First-principles data

- Bi$_{3}$Sc$_{5}$ (No. 193): r2SCAN energy above hull 23 meV/atom, cohesive energy 4.06 eV/atom, states at Fermi level 0.62 per eV per atom, unenhanced Sommerfeld coefficient 11.68 mJ/(mol K²), density 7.27 g/cm³, formation energy with spin-orbit coupling -0.652 eV/atom
- GaV$_{6}$Si (No. 38): r2SCAN energy above hull 49 meV/atom, cohesive energy 4.79 eV/atom, states at Fermi level 0.49 per eV per atom, unenhanced Sommerfeld coefficient 9.28 mJ/(mol K²), density 6.33 g/cm³